DFT results

r2SCAN predicts that K3FeO2 (P42/mnm) has a ΔEf of -1.2 eV atom⁻¹.
r²SCAN+rVV10 predicts that KNbBr₆ (Cm, #8) has a ΔEf of -1.2 eV atom⁻¹.
r2SCAN gives Zr₅Ir₃P (P6₃/mcm, #193) a ΔEf of -0.9 eV atom⁻¹.
PBEsol gives Yb₂ReOs₃ (P6₃/mmc, #194) a ΔEf of -0.1 eV atom⁻¹.
PBE gives Sr2AuAs (Fm-3m) a ΔEf of -1.0 eV atom⁻¹.
r2SCAN gives CoPdGe₂ (Pmc2₁, #26) a ΔEf of -0.3 eV atom⁻¹.
r²SCAN+rVV10 gives Tl3B2Cl9 (P-1) a ΔEf of -1.2 eV atom⁻¹.
r2SCAN gives HfCuSiSb (P4/nmm) a ΔEf of -0.3 eV atom⁻¹.
r²SCAN+rVV10 predicts that CsBi₃S₅ (Pnma, #62) has a ΔEf of -0.7 eV atom⁻¹.
HSE06 predicts that calcite-type AlBO₃ has a ΔEf of -2.8 eV atom⁻¹.
r²SCAN+U predicts that La₂ZnNiO₅ (Ima2, #46) has a ΔEf of -2.6 eV atom⁻¹.
r2SCAN gives Li₃Cu₂In₅O₁₀ (R3m, #160) a ΔEf of -1.7 eV atom⁻¹.
r²SCAN+rVV10 gives K₂CoVF₆ (I4/mmm, #139) a ΔEf of -2.9 eV atom⁻¹.
r2SCAN gives YZnAsO (P4/nmm, #129) a ΔEf of -2.0 eV atom⁻¹.
r²SCAN+U predicts that CsCoO₂ (Pnma, #62) has a ΔEf of -1.4 eV atom⁻¹.
r2SCAN gives UVSe₃ (Pnma, #62) a ΔEf of -1.4 eV atom⁻¹.
PBE gives RhBe4Ga (F-43m) a ΔEf of -0.4 eV atom⁻¹.
r²SCAN+rVV10 gives RuPo₂ (P3̄1m, #162) a ΔEf of 0.0 eV atom⁻¹.
MS2 gives InMgBi (P4/nmm, #129) a ΔEf of -0.1 eV atom⁻¹.
r²SCAN+rVV10 predicts that Sr₂TeCl₂ (P3̄m1, #164) has a ΔEf of -2.6 eV atom⁻¹.
r2SCAN gives Ba₃Al₂Sn₂ (Immm, #71) a ΔEf of -0.6 eV atom⁻¹.
r2SCAN gives Ca₃SbH(BH₄)₂ (P2₁, #4) a ΔEf of -0.6 eV atom⁻¹.
r2SCAN predicts that MoMnB₂ (Pmc2₁, #26) has a ΔEf of -0.5 eV atom⁻¹.
r2SCAN gives ZrTiAl2 (P4/mmm) a ΔEf of -0.4 eV atom⁻¹.
r²SCAN+rVV10 gives NiCr₃O₆ (R3, #146) a ΔEf of -2.1 eV atom⁻¹.
PBE predicts that TiWMoAl₅ (P4/mmm, #123) (remark: doubtful: it includes the strain energy of another functional's geometry) has a ΔEf of -0.2 eV atom⁻¹.
HSE06 gives KTaSe₂ (P6₃/mmc, #194) a ΔEf of -1.0 eV atom⁻¹.
r²SCAN+rVV10 predicts that MoPo₃O₉ (R3̄, #148) has a ΔEf of -1.4 eV atom⁻¹.
PBEsol gives Ta2VB6 (R-3m) a ΔEf of -0.7 eV atom⁻¹.
r²SCAN+U predicts that KSrCoF₆ (P1̄, #2) has a ΔEf of -3.1 eV atom⁻¹.
r²SCAN+rVV10 predicts that NiThI6 (R3) has a ΔEf of -1.0 eV atom⁻¹.
HSE06 predicts that Ba₉Dy₄Ga₂O₁₈ (P3̄, #147) has a ΔEf of -2.9 eV atom⁻¹.